Computed values

LaCuSb2 [P4/nmm] was studied in DFT-PBEsol (remark: doubtful: the k-mesh, or the interpolation on it, may be too coarse), where its density of states N(E) averaged over approximately E_F ± 0.2 eV equals 0.309 states/eV per atom.
Within VASP (PBEsol), tantalum-doped WS2 with a dopant concentration of 10^18.35 cm⁻³, grown at 700 °C and anion share 0.6 is found to have a log10 of the p-type carrier density in 1/cm³ of 17.82, a thermal ionisation energy of the acceptor of 0.110 eV and a thermodynamic supersaturation of -1.07 eV.
Within DFT-PBEsol, ordered Na0.25Li0.75Cl [Pm-3m] is found to have a mass density of 2.151 g cm⁻³, a mean distance to the closest neighbouring atom of 2.616 Å, a lattice parameter a of 5.233 Å, an average distance between Li and its 6 nearest neighbours of 2.616 Å and an average distance between Na and its 6 nearest neighbours of 2.616 Å.
U3Fe3Sb4 [I-43d] was studied in r²SCAN+rVV10, where its formation enthalpy equals -0.30 eV/atom.
Th3Si4Cl2 [P-3m1] was studied in r²SCAN+rVV10, where its mass density equals 7.01 g cm⁻³, its cohesive energy equals 5.75 eV/atom and its DOS(E_F) equals 0.40 per eV per atom.
hexagonal Li3P [P63/mmc] was studied in DFT-PBEsol, where its elastic-constant Debye temperature T_D equals 657.7 K.
NdYO3 [Cmc2_1] was studied in DFT-r2SCAN, where its atomic volume equals 14.8 Å³/atom.
LiBiSe2 [Fd-3m] was studied in HSEsol, where its formation enthalpy equals -0.79 eV/atom.
Within PBE+D3(BJ), a 2D form of WSSe [R3m] (2 layers) is found to have a cleavage energy of 0.63 J/m2.
ZnBe2O3 [Cmcm] was studied in r²SCANh, where its atomic volume equals 9.1 Å³/atom.
Within DFT-PBEsol, CuAu-ordered Ga0.5Al0.5As (+2.4% biaxial strain in the (110) plane) is found to have an elastic strain energy of 8.495 meV per atom and a ⟨σ_∥⟩ (tension positive) of 2.428 GPa.
Within DFT-PBEsol, a 2D form of BiSbI2Br4 is found to have a formation enthalpy of -0.76 eV/atom.
Zr4BSe3 [R3m] was studied in PBEsol with the coupling to phonons, where its Sommerfeld coefficient equals 13.00 mJ/(mol K²).
Within DFT-PBE, CsNaHI [P4mm] is found to have a softest optical mode frequency at q = 0 (negative if unstable) of 29.30 1/cm, a direction-averaged optical dielectric constant of 2.825, a directionally averaged long-wavelength refractive index of 1.681 and a birefringence n_∥ − n_⊥ relative to the optic axis of -0.047.
ordered RuGe0.5Si0.5 [Fm-3m] was studied in SevenNet-0 (machine-learned potential), where its softest optical mode frequency at q = 0 (negative if unstable) equals -62.67 1/cm.
SrPdH [Cmcm] was studied in DFT-r2SCAN, where its mass density equals 5.93 g cm⁻³, its cohesive energy equals 3.28 eV/atom and its DOS(E_F) equals 0.287 per eV per atom.
Cs3Pt2Ge2Br [F-43m] was studied in r²SCAN+rVV10, where its mass density equals 4.15 g cm⁻³ and its cohesive energy equals 3.60 eV/atom.
TlOCl [Pmmn] was studied in DFT-r2SCAN, where its mass density equals 6.44 g cm⁻³ and its E_hull (compound itself excluded from the hull) equals 2 meV per atom.
Within r²SCAN+rVV10, LaCuZnAs2 [Cm] is found to have an atomic volume of 20.9 Å³/atom.
KBaCeBiO6 [F-43m] was studied in DFT-r2SCAN, where its calculated E_g equals 2.37 eV.
Within MACE-MPA-0 (machine-learned potential), ordered Sn0.5Si0.5O2 [C2] (+1% uniaxial strain along [001]) is found to have an elastic strain energy of 0.260 meV per atom and a σ_uniaxial (tensile > 0) of 0.447 GPa.
Within DFT-PBEsol, Sc4RuZnGa2 [R-3m] (-2.25% uniaxial strain along [0001], other dimensions held) is found to have a mean distance to the closest neighbouring atom of 2.735 Å, a minimum first-shell coordination distance d_min of Sc of 2.697 Å and a maximum first-shell bond length around scandium of 3.228 Å.
Experiment gives LiFe5O8 (P4332) a saturation magnetisation of 0.39 T (saturation). Within r²SCAN+U, LiFe5O8 [F-43m] is found to have a maximum local moment m_max of 3.96 μ_B, a μ_0M of 1.18 T and an energetic preference for ferromagnetism over the lowest-lying alternative ordering of -126 meV per magnetic atom.
Within DFT-r2SCAN, ordered W0.5Mo0.5Ni3 [P4/mmm] is found to have an atomic volume of 11.6 Å³/atom.